Computed values

| compound | symmetry | theory | result |
|---|---|---|---|
| ZrPdSi | P-62m | DFT (PBEsol) | lowest zone-center optical phonon frequency (negative if imaginary) 97.40 1/cm |
| Zr2PdSi2 | Immm | SevenNet-0 (machine-learned potential) | lowest zone-center optical phonon frequency (negative if imaginary) 97.54 1/cm |
| MgTe | R3m | r2SCAN meta-GGA | lowest zone-center optical phonon frequency (negative if imaginary) 37.70 1/cm; mean κ_lat (T = 300 K) 14.64 W/(m·K); phonon thermal conductivity perpendicular to the c-axis at 300 K 14.66 W/(m·K); c-axis phonon thermal conductivity κ_ph at T = 300 K 14.58 W/(m·K); mean phonon thermal conductivity κ_ph at 300 K, excluding phonon-isotope scattering 15.49 W/(m·K) |
| La2AuAg3 | Pmm2 | DFT (PBEsol) | lowest zone-center optical phonon frequency (negative if imaginary) 54.13 1/cm |